{"formula": "P4/mmm MnPt(110) on P63/mmc C(0001)", "xc": "r2SCAN+rVV10", "work of separation W_sep [J m-2]": 0.48, "shortest interfacial contact distance [Å]": 3.31, "work function difference (MnPt minus C) [eV]": 0.38}
{"formula": "ScPd3(110) (Pm-3m) on top of AlInP2(100) (P-4m2) [zincblende (110)], coincidence cell 4", "xc": "r2SCAN+rVV10", "remark": "this method failed a lab check: work of separation", "work of separation W_sep [J m-2]": 2.45}
{"formula": "Ti(10-11) (P63/mmc) on top of CuI(110) (F-43m)", "xc": "r2SCAN+rVV10", "remark": "this method failed a lab check: work of separation", "work of separation W_sep [J m-2]": 1.93}
{"formula": "SrMoO4(001) (I41/a) on top of Ba2OTe(001) (P4/nmm)", "xc": "r2SCAN+rVV10", "work of separation W_sep [J m-2]": 0.38, "shortest interfacial contact distance [Å]": 2.86, "interface dipole Δ [eV]": 0.12}